Calculated properties

formula  symmetry  method  remark  total magnetic moment [μB/formula unit]
Ta2Ti3CN4  P3m1  AM05  another spin order may be lower  0.70
Ca2CuGaC6  P-6m2, no. 187  r²SCAN  -  0.00
CaMnGe  P-62m, no. 189  r²SCAN  the magnetic order is undecided  0.00
Ti6Co16SiAs6  Fm-3m  PBE  -  0.00
ErNbAl4  F-43m  HSE06  another spin order may be lower  3.0
Ca2TaVO6  P21/c, no. 14  r2SCAN+U  -  0.00
CaNbO3(OH)  Pca21, no. 29  r²SCAN  -  0.00
MnGa  Cmcm, no. 63  HSE06  another spin order may be lower  3.86
Co2ICl3  C2, no. 5  r2SCAN+U+rVV10  -  0.00
BaSrZrO4  P21/c, no. 14  r²SCAN  -  0.00
LiAsTeS  P1, no. 1  r2SCAN+D4  -  0.00
Tl3NbO4  Imm2, no. 44  r2SCAN+rVV10  -  0.00
Li3Ir  Fm-3m, no. 225  PBE  -  0.00
Sr4CuCrO6  Cmcm, no. 63  PBE+U  -  0.00
Mg4CoO5  P-1, no. 2  r2SCAN+U  -  0.00
La2Cd7Bi7  Cm, no. 8  r²SCAN  -  0.00
Sr3GeO4(O2)  P-42m, no. 111  HSE06  -  0.00
CuZn2InS4  P-4m2, no. 115  HSE06  -  0.00
CsRb2Au(N3)2  P4/nbm, no. 125  r2SCAN+rVV10  -  0.00
Ti3InAl4N8  P3m1, no. 156  HSE06  another spin order may be lower  3.00
CdFeRh4Al2  P4/mmm  r²SCAN  another spin order may be lower  4.53
V2SeS  P-6m2, no. 187  PBE  not the ground state  3.94
Ta3Bi  P4/mmm, no. 123  r2SCAN+rVV10  -  0.00
rhombohedral nickel subsulphide  -  r2SCANh  -  0.00